Formula & Symmetry & Method & Result \\
\hline
CdSeO4 & No. 31 & r2SCAN+rVV10 & cell volume (12 atoms) 158.3 Å³; volume per atom 13.19 Å³ \\
SnGePb4 & No. 8 & r2SCAN & cell volume 447.9 Å³; number of formula units Z 2 \\
MgCuP & No. 194 & PET-OMat-S (machine-learned potential) & cell volume 93.89 Å³; number of formula units Z 2; volume per atom 15.65 Å³ \\
TaNbO5 & No. 6 & PBE & cell volume 98.72 Å³; number of atoms in the cell 7; volume per atom 14.10 Å³ \\
ZrCu2Zn & Fm-3m & r2SCAN+rVV10 & cell volume 232.0 Å³; number of formula units Z 4 \\
SnC4Si & No. 156 & PBE & cell volume 127.6 Å³; number of formula units Z 2; volume per atom 10.63 Å³ \\
Cu10InSn & No. 12 & LDA & cell volume 303.7 Å³; number of formula units Z 2 \\
hexagonal Ni2P & - & PBE & cell volume (9 atoms) 100.8 Å³; volume per atom 11.20 Å³ \\
La4AgSe7 & No. 12 & r2SCAN & cell volume (Z = 2) 685.0 Å³ \\
Fe4Co2NiPd & No. 51 & PBEsol & cell volume (Z = 2) 182.6 Å³; volume per atom 11.42 Å³ \\
CsYCuBr6 & No. 1 & r2SCAN+rVV10 & cell volume (Z = 1) 296.4 Å³; volume per atom 32.93 Å³ \\
TiCoRh4Zn2 & P4/mmm & r2SCAN & cell volume 107.9 Å³; number of atoms in the cell 8; volume per atom 13.49 Å³ \\
Mg3Zn3GeO8 & No. 12 & PBEsol & cell volume 302.1 Å³; number of atoms in the cell 30 \\
Ga3P2Sb & No. 10 & PBEsol & cell volume 225.2 Å³; number of atoms in the cell 12; volume per atom 18.77 Å³ \\
BiMg4Al3Cr4S16 & No. 10 & r2SCAN & cell volume (28 atoms) 549.6 Å³ \\
EuSO4 & P21/c & r2SCAN & cell volume (Z = 4) 318.0 Å³; volume per atom 13.25 Å³ \\
KBaTa2O6 & No. 225 & PBEsol & cell volume (40 atoms) 524.5 Å³ \\
Ti2InP & No. 194 & PBEsol & cell volume 141.0 Å³; number of formula units Z 2 \\
TiSi3C4 & No. 115 & MACE-MPA-0 (machine-learned potential) & cell volume (8 atoms) 89.76 Å³; volume per atom 11.22 Å³ \\
Ba2Nb3O8 & No. 12 & PET-OMat-S (machine-learned potential) & cell volume 420.5 Å³; number of formula units Z 2; volume per atom 16.17 Å³ \\
simple cubic BaBiO3 & - & RPBE & cell volume 90.06 Å³; number of formula units Z 1; volume per atom 18.01 Å³ \\
Ti4TaMo & No. 12 & r2SCAN & cell volume 202.3 Å³; number of atoms in the cell 12; volume per atom 16.86 Å³ \\
Sc6Zr3S2O & No. 12 & MACE-MPA-0 (machine-learned potential) & cell volume 488.8 Å³; number of formula units Z 2; volume per atom 20.37 Å³ \\
Ag2S & No. 224 & PBE & cell volume 161.3 Å³; number of formula units Z 2; volume per atom 26.88 Å³ \\
FeB-type MnB & - & r2SCANh & cell volume 67.28 Å³; number of atoms in the cell 8; volume per atom 8.410 Å³ \\
SrLu2ZnO5 & I4/mcm & r2SCAN & cell volume (36 atoms) 450.4 Å³ \\
NbRu5Si4 & No. 123 & PET-OMat-S (machine-learned potential) & cell volume 133.0 Å³; number of atoms in the cell 10; volume per atom 13.30 Å³ \\
KBa2O6Br & R-3 & PBEsol & cell volume (hexagonal axes) 446.9 Å³; number of atoms in the cell 30; volume per atom 14.90 Å³ \\
Cs3CaCd2Br9 & No. 164 & r2SCAN+rVV10 & cell volume 512.0 Å³; number of atoms in the cell 15 \\
Fe2O3 & No. 167 & PBE & cell volume (hexagonal axes) 266.8 Å³; number of atoms in the cell 30 \\
GaAl3N4 & No. 6 & PBEsol & cell volume 171.0 Å³; number of formula units Z 2; volume per atom 10.69 Å³ \\
Mg2Mn2Ta2O9 & No. 165 & r2SCAN & cell volume 335.4 Å³; number of formula units Z 2 \\